Calculated properties

At the r2SCAN meta-GGA level, cubic Th6Cd23 in Fm-3m, #225 shows a net magnetization of 0.036 T and a spin polarization of the density of states at the Fermi level of -12 %.
According to r2SCAN meta-GGA, orthorhombic Pd2Se in Pnma, #62 has a bulk modulus B_0 of 110 GPa.
According to DFT (PBEsol), hexagonal ZrMoSi in P-62m, #189 (remark: without LO-TO splitting) has a top zone-centre optical mode of 406 cm⁻¹.
At the r²SCAN with HSE06 band edges level, the Pt2Si/AlGaN2(000-1) interface (remark: this method failed its lab check) shows an n-type Schottky barrier of 1.83 eV and a p-type Schottky barrier of 2.35 eV.
According to r²SCAN+rVV10, rhombohedral Cs2TlScBr6 in R-3, #148 has a volume per atom of 37.2 Å³/atom.
According to HSEsol, cubic Cs2RbIrO6 in Fm-3m, #225 has a calculated direct band gap of 1.402 eV.
At the r²SCAN+U level, CsNiF3 in R-3m shows an elastic constant C11 of 79.3 GPa, an elastic constant C12 of 32.6 GPa, an elastic constant C13 of 30.2 GPa, an elastic constant C33 of 108 GPa, an elastic constant C44 of 24.4 GPa and an elastic constant C14 of 0.9 GPa.
At the r2SCAN meta-GGA level, cubic BaPdGe in P2_13, #198 shows a theoretical density of 6.66 g cm⁻³, a decomposition energy ΔE_d (compound minus competing phases) of -102 meV per atom, a cohesion energy of 4.16 eV/atom and a density of states at the Fermi level of 0.22 per eV per atom.
According to r2SCAN meta-GGA, Na2Cu5Si4O14 in P-1 has a heat of formation of -1.99 eV/atom.
At the r²SCAN+U and HSE06 level, tetragonal Co2In2O7 in I4_1/amd, #141 shows an optical dielectric constant of 8.14, an ε_ion of 10.5, a RI of 2.85, a double refraction of 0.066, a normal-incidence reflectivity from ε_∞ of 0.231 and an electronic polarizability volume of 18.8 Å³ per formula unit.
According to r2SCAN meta-GGA, cubic Ba12SrAu6 in Im-3, #204 has a magnetic moment at the Sr site of 0.06 μ_B.
According to r2SCAN meta-GGA, SrAu2Zn2 in I4/mmm has an interband imaginary permittivity ε″ at 3 eV of 4.3 and an interband imaginary permittivity ε″ at 5 eV of 4.3.